Calculated properties

## Bi<sub>2</sub>InGaC<sub>2</sub>O<sub>2</sub> in P3m1, on the lattice of Y2InGaC2O2
PBEsol results
Debye temperature from elastic constants: 274.0 K

## In<sub>5</sub>PSb<sub>4</sub> in R3m
PBEsol results
Debye temperature from elastic constants: 204.0 K

## ZnInPTe in R3m
r2SCAN results
Debye temperature from elastic constants: 261.7 K

## TiRh<sub>2</sub>Zn in P4/mmm
HSEsol results
Debye temperature from elastic constants: 448.9 K

## Y<sub>2</sub>CdZn in Pmma
MACE-MPA-0 (machine-learned potential) results
Debye temperature from elastic constants: 239.6 K

## BaSrSb<sub>4</sub> in Pm, 1 + 1 superlattice
PET-OMat-S (machine-learned potential) results
Debye temperature from elastic constants: 175.9 K

## Ti<sub>2</sub>Co<sub>2</sub>Al in Immm
PBEsol results
Debye temperature from elastic constants: 447.0 K

## In<sub>3</sub>PAs<sub>2</sub> in Pm, Pm order with 44% unlike pairs
PBEsol results
Debye temperature from elastic constants: 248.6 K

## Hf<sub>3</sub>PN in Cmcm
PBEsol results
Debye temperature from elastic constants: 406.1 K

## CeRu2BP in Cmcm, no. 63
PBEsol results
Debye temperature from elastic constants: 388.8 K

## Sr2MnPbTe4 in P2/m
PBEsol results
Debye temperature from elastic constants: 199.0 K
m<sub>h</sub>* (harmonic average over directions): 0.334 m_e

## InGaAl3P5 in Imm2
MACE-MPA-0+D3(BJ) (machine-learned potential) results
Debye temperature from elastic constants: 420.4 K

## Ti3NbCN3 in Amm2
PBEsol results
Debye temperature from elastic constants: 869.8 K

## VRh<sub>2</sub>Ir in P4/mmm
PBEsol results
Debye temperature from elastic constants: 522.3 K

## La<sub>2</sub>Fe<sub>2</sub>Al<sub>2</sub>C in C2/m
PBEsol results
Debye temperature from elastic constants: 296.1 K

## HfZnGa<sub>2</sub> in P4/mmm
PBEsol results
Debye temperature from elastic constants: 345.7 K